Computed values

Task: estimate the GGA-PBEsol result for cubic double perovskite Cs2AgInBr6 (remark: without LO-TO splitting).
Answer: highest phonon wavenumber at q = 0 (without LO–TO splitting) 171 cm⁻¹

Q: What does PET-OMat-S (machine-learned potential) give for hcp Cd (P63/mmc)?
A: The lowest q = 0 optical phonon frequency ν_opt (minus sign if imaginary) is 35.01 cm⁻¹.

Task: estimate the GGA-PBEsol result for TaTiC (#156) (remark: without LO-TO splitting).
Answer: highest phonon wavenumber at q = 0 (without LO–TO splitting) 645 cm⁻¹

Task: estimate the DFT-LDA result for GdMoC2 (#62).
Answer: largest site-resolved magnetic moment 6.77 Bohr magnetons, Js 0.00 T, unsigned degree of spin polarisation at EF 0.0 % and energetic preference for ferromagnetism over the lowest-lying alternative ordering -3 meV per magnetic atom

Task: estimate the r²SCAN result for RbLi2Bi (#225).
Answer: volume 27 A^3/atom

Q: What does r²SCAN give for RaAgAu (P63/mmc)?
A: The density is 9.59 g/cc, the ΔE vs. competing phases is -4 meV/atom, the crystal binding energy relative to isolated atoms is 3.10 eV/atom and the DOS at EF is 0.32 per eV per atom.

Task: estimate the r²SCAN result for CoPd (P4/mmm).
Answer: density 10.46 g/cc, crystal binding energy relative to isolated atoms 4.35 eV/atom and DOS at EF 0.71 per eV per atom

Task: estimate the r2SCAN+rVV10 result for K4CrAgAs3 (#11).
Answer: formation energy -0.5 eV/atom